{"formula": "Ba2O5S", "sg": "C2/m", "xc": "r²SCAN", "vibrational entropy S_vib at T = 50 K [J/(mol K)]": 33.6, "vibrational entropy S_vib at T = 100 K [J/(mol K)]": 84.0, "vibrational entropy S_vib at T = 200 K [J/(mol K)]": 157.6, "vibrational entropy S_vib at T = 298 K [J/(mol K)]": 212.0, "vibrational entropy S_vib at T = 600 K [J/(mol K)]": 326.4, "vibrational entropy S_vib at T = 1000 K [J/(mol K)]": 421.6}
{"formula": "LaScGe2", "sg": "Pnma", "xc": "r²SCAN", "distance to the convex hull [meV/atom]": 78, "E_coh [eV atom⁻¹]": 4.79, "electronic DOS g(EF) [per eV per atom]": 0.60, "band value of the electronic specific heat coefficient [mJ/(mol K²)]": 5.60, "calculated density [g/cm³]": 5.83}
{"formula": "amorphous Ni81P19", "xc": "r²SCAN", "remark": "a learned potential made the glass", "vibrational contribution to the entropy at 300 K [k_B per atom]": 3.48, "zero-point energy (ZPE) [meV/atom]": 39.9}
{"formula": "Be3Fe", "sg": "Pm-3m", "xc": "r2SCAN, harmonic, at constant volume", "harmonic heat capacity CV at 298 K (r2SCAN) [J/(mol K)]": 68.8}
{"formula": "Ba2HfS4", "sg": "I4/mmm", "xc": "r2SCAN+rVV10, harmonic, at constant volume", "harmonic heat capacity CV at 298 K (r2SCAN) [J/(mol K)]": 163.8}
{"formula": "Rh4Sc5Y", "sg": "P4/mmm", "xc": "r²SCAN", "distance to the convex hull [meV/atom]": 43, "E_coh [eV atom⁻¹]": 5.43, "electronic DOS g(EF) [per eV per atom]": 0.68, "band value of the electronic specific heat coefficient [mJ/(mol K²)]": 16.1, "calculated density [g/cm³]": 6.34}
{"formula": "AsTiZr", "sg": "I4/mmm", "xc": "r²SCAN", "vibrational entropy S_vib at T = 50 K [J/(mol K)]": 4.2, "vibrational entropy S_vib at T = 100 K [J/(mol K)]": 21.6, "vibrational entropy S_vib at T = 200 K [J/(mol K)]": 57.9, "vibrational entropy S_vib at T = 298 K [J/(mol K)]": 84.0, "vibrational entropy S_vib at T = 600 K [J/(mol K)]": 134.1, "vibrational entropy S_vib at T = 1000 K [J/(mol K)]": 171.9}
{"formula": "vanadium(IV) selenide (VSe2)", "sg": "Cmce", "case": "2D form, 1-layer slab", "xc": "PBEsol+DMFT", "electronic specific heat coefficient Cel/T [mJ/(mol K²)]": 17.172}
{"formula": "Na4O12P3V2", "sg": "Cc", "xc": "r2SCAN+U", "distance to the convex hull [meV/atom]": 0.0, "electronic DOS g(EF) [per eV per atom]": 0.27, "band value of the electronic specific heat coefficient [mJ/(mol K²)]": 13.4, "calculated density [g/cm³]": 3.23}
{"formula": "CaTa2Ru3", "sg": "P4/mmm", "xc": "r²SCAN", "distance to the convex hull [meV/atom]": 0.0, "E_coh [eV atom⁻¹]": 6.49, "electronic DOS g(EF) [per eV per atom]": 0.28, "band value of the electronic specific heat coefficient [mJ/(mol K²)]": 3.90, "calculated density [g/cm³]": 11.38, "E_form (SOC) [eV atom⁻¹]": -0.349}
{"formula": "ordered SrCo3Al0.5Ga1.5", "sg": "P-6m2", "xc": "PBEsol+DMFT", "electronic specific heat coefficient Cel/T [mJ/(mol K²)]": 72.00}
{"formula": "WMo3Te4S4", "sg": "P-6m2", "xc": "r2SCAN+rVV10", "distance to the convex hull [meV/atom]": 87, "E_coh [eV atom⁻¹]": 4.60, "electronic DOS g(EF) [per eV per atom]": 0.10, "band value of the electronic specific heat coefficient [mJ/(mol K²)]": 2.8, "calculated density [g/cm³]": 7.14, "E_form (SOC) [eV atom⁻¹]": -0.532}
{"formula": "Cl6CuSr2", "sg": "P2_1/c", "xc": "r2SCAN+rVV10", "Cv(50 K) [J/(mol K)]": 76.5, "Cv(100 K) [J/(mol K)]": 152.1, "Cv(200 K) [J/(mol K)]": 200.7, "Cv(298 K) [J/(mol K)]": 213.3, "Cv(600 K) [J/(mol K)]": 221.4, "Cv(1000 K) [J/(mol K)]": 223.2}
{"formula": "ordered Ti0.5Zr0.5Zn", "sg": "P4/mmm", "xc": "PBEsol+DMFT", "electronic specific heat coefficient Cel/T [mJ/(mol K²)]": 0.812}
{"formula": "33.3SiO2–33.3SnO2–14.9In2O3–18.4ZnO glass (mol%)", "xc": "r2SCAN+rVV10", "remark": "a learned potential made the glass", "vibrational contribution to the entropy at 300 K [k_B per atom]": 2.30, "zero-point energy (ZPE) [meV/atom]": 76.5}
{"formula": "RhSb2Sr6", "sg": "P-62m", "xc": "PBEsol+DMFT", "electronic specific heat coefficient Cel/T [mJ/(mol K²)]": 13.482}